First-principles data

## MgMnFeF6 (C2/m), transition: Curie
r2SCAN+U fit to orders, Monte Carlo results
Curie temperature from energy mapping: 34 K

## paramontroseite VO₂
r2SCAN+U fit to orders, Monte Carlo results
Curie temperature from energy mapping: 98 K

## Br4 Cr1 Tl2 (Cmce, orthorhombic), transition: Curie
r2SCAN+U fit to orders, Monte Carlo results
Curie temperature from energy mapping: 186 K

## F3 Ni1 (R-3, rhombohedral), transition: Curie
r2SCAN+U fit to orders, Monte Carlo results
Curie temperature from energy mapping: 83 K